Simulation summary

LuMnRbTe3 [Cmcm] by r2SCAN+rVV10 shifted to the HSE06 gap => calculated onset above band gap 0.25 eV, onset of direct absorption at 10 per μm 2.72 eV, direct absorption at 589 nm 0.00 per μm, efficiency of an ideal solar cell 0.5 μm thick by direct absorption 11.4 %
Ag2Ni2O6Te [C2/m] by r2SCAN+U shifted to the HSE06 gap => calculated onset above band gap 1.02 eV, onset of direct absorption at 10 per μm 4.18 eV, direct absorption at 589 nm 0.00 per μm, efficiency of an ideal solar cell 0.5 μm thick by direct absorption 4.8 %
BeCaN3Nb [P21/m] by r2SCAN shifted to the HSE06 gap => calculated onset above band gap 0.27 eV, onset of direct absorption at 10 per μm 2.48 eV, direct absorption at 589 nm 1.5 per μm, efficiency of an ideal solar cell 0.5 μm thick by direct absorption 19.9 %
Tl2NiNp3O12 [C2/m] by r2SCAN shifted to the HSE06 gap => calculated onset above band gap 0.10 eV, onset of direct absorption at 10 per μm 3.81 eV, direct absorption at 589 nm 0.00 per μm, efficiency of an ideal solar cell 0.5 μm thick by direct absorption 4.8 %
BaEu2O8V2 [R-3m] by r2SCAN shifted to the HSE06 gap => calculated onset above band gap 0.05 eV, onset of direct absorption at 10 per μm 1.99 eV, direct absorption at 589 nm 26 per μm, efficiency of an ideal solar cell 0.5 μm thick by direct absorption 21.8 %
Ni3O24P6Sb2V [R3] by r2SCAN+U shifted to the HSE06 gap => calculated onset above band gap 0.06 eV, onset of direct absorption at 10 per μm 1.95 eV, direct absorption at 589 nm 5.8 per μm, efficiency of an ideal solar cell 0.5 μm thick by direct absorption 25.2 %
B4O12SrTi3 [C2] by r2SCAN+U shifted to the HSE06 gap => calculated onset above band gap 0.00 eV, onset of direct absorption at 10 per μm 1.59 eV, direct absorption at 589 nm 0.00 per μm, efficiency of an ideal solar cell 0.5 μm thick by direct absorption 11.8 %
Cl6UV [C2/m] by r2SCAN+U+rVV10 shifted to the HSE06 gap => calculated onset above band gap 0.00 eV, onset of direct absorption at 10 per μm 2.35 eV, direct absorption at 589 nm 0.00 per μm, efficiency of an ideal solar cell 0.5 μm thick by direct absorption 10.1 %
EuGeLi2S3Se [Cm] by r2SCAN shifted to the HSE06 gap => calculated onset above band gap 0.10 eV, onset of direct absorption at 10 per μm 2.92 eV, direct absorption at 589 nm 0.00 per μm, efficiency of an ideal solar cell 0.5 μm thick by direct absorption 17.5 %
AtCsO6Pt [P312] by r2SCAN shifted to the HSE06 gap+SOC => calculated onset above band gap 0.11 eV, onset of direct absorption at 10 per μm 2.12 eV, efficiency of an ideal solar cell 0.5 μm thick by direct absorption 19.7 %
ordered Hf0.5Ti0.5Se2 [P2/m] by r2SCAN+rVV10 shifted to the HSE06 gap => calculated onset above band gap 0.16 eV, onset of direct absorption at 10 per μm 1.30 eV, direct absorption at 589 nm 51 per μm, efficiency of an ideal solar cell 0.5 μm thick by direct absorption 11.6 %
BaHfTe3 [Pnma] by r2SCAN+rVV10 shifted to the HSE06 gap => calculated onset above band gap 0.00 eV, onset of direct absorption at 10 per μm 1.88 eV, direct absorption at 589 nm 19 per μm, efficiency of an ideal solar cell 0.5 μm thick by direct absorption 6.8 %